DFT results

crystal & space group & system & functional & result \\
\hline
GaGe$_{3}$Ti$_{2}$ & No. 38 & (001)-plane biaxial strain: +2.4%, cell clamped out of plane & PET-OMAD-S (machine-learned potential) & wavenumber of the lowest-lying optical phonon at the Brillouin zone centre (negative if imaginary) 86.68 1/cm \\
AsBa$_{4}$BiO$_{8}$ & No. 65 & under uniaxial strain of +1.5% in the [100] direction, other dimensions fixed & HSE06 hybrid DFT & wavenumber of the lowest-lying optical phonon at the Brillouin zone centre (negative if imaginary) -47.19 1/cm \\
ordered In$_{0.25}$Ga$_{0.75}$As & No. 25 & +1% biaxial strain parallel to (010) & HISS & wavenumber of the lowest-lying optical phonon at the Brillouin zone centre (negative if imaginary) 66.23 1/cm \\
As$_{2}$B$_{3}$InSb$_{2}$ & No. 38 & -4.5% biaxial strain parallel to (001) & HSE06 hybrid DFT & wavenumber of the lowest-lying optical phonon at the Brillouin zone centre (negative if imaginary) 26.82 1/cm \\
Cu2CdPbS4 & I-42m & - & PET-MAD-S 1.6 (machine-learned potential) & wavenumber of the lowest-lying optical phonon at the Brillouin zone centre (negative if imaginary) 65.98 1/cm \\
TiV2Mn3 & P4/mmm & - & PET-OMat-S (machine-learned potential) & wavenumber of the lowest-lying optical phonon at the Brillouin zone centre (negative if imaginary) 116.9 1/cm \\
Pb4Zr3O10 & I4/mmm & on the lattice of Ba4Zr3O10 & HSE06 hybrid DFT & wavenumber of the lowest-lying optical phonon at the Brillouin zone centre (negative if imaginary) -131.3 1/cm \\
CsRbGeCl4 & I4mm & +2% uniaxial strain along [110], other dimensions held & r2SCAN meta-GGA & wavenumber of the lowest-lying optical phonon at the Brillouin zone centre (negative if imaginary) -129.6 1/cm \\
LiHfIrSi & F-43m & - & DFT (PBEsol) & wavenumber of the lowest-lying optical phonon at the Brillouin zone centre (negative if imaginary) 176.5 1/cm; ε$_{∞}$ (isotropic average) 15.59; n$_{avg}$ (long-wavelength limit, mean over directions) 3.948; optical birefringence (extraordinary minus ordinary) 0.000 \\
BaZnGa2Al & I-4m2 & -2% uniaxial strain along [001] & DFT (PBEsol) & wavenumber of the lowest-lying optical phonon at the Brillouin zone centre (negative if imaginary) 69.57 1/cm \\
PtRu & No. 166 & - & DFT (PBEsol) & wavenumber of the lowest-lying optical phonon at the Brillouin zone centre (negative if imaginary) 62.21 1/cm \\
CuHg2InTe4 & Cm & +1.2% biaxial strain in the (010) plane & MACE-MPA-0 (machine-learned potential) & wavenumber of the lowest-lying optical phonon at the Brillouin zone centre (negative if imaginary) 21.86 1/cm \\